Simulation summary

Q: What does r²SCAN+rVV10 give for a rubidium fluoride (100) (Fm-3m)/barium titanate (11-20) (R3m) stack, lattice match 2?
A: The work of separation is 0.399 J/m², the shortest distance across is 2.63 Å and the interface dipole is -1.84 eV.

Q: What does r²SCAN+rVV10 give for cadmium(0001)/sodium chloride (110) (remark: this method failed a lab check: a work of adhesion's change between two substrates)?
A: The work of separation is 0.320 J/m², the work of adhesion (at most twice the metal's surface energy) is 0.324 J/m² and the contact angle is 107 degrees.

Task: estimate the r²SCAN+rVV10 result for I41/amd Sn(100) on Pm-3m SrMg(110).
Answer: work of separation 1.45 J/m², shortest distance across 2.98 Å and contact potential 1.13 eV

Q: What does r²SCAN+rVV10 give for P-4m2 AlInP2(100) [zincblende (110)] on R-3m Ba3Nb2O8(01-15)?
A: The work of separation is 1.35 J/m², the shortest distance across is 1.79 Å and the interface dipole is 1.40 eV.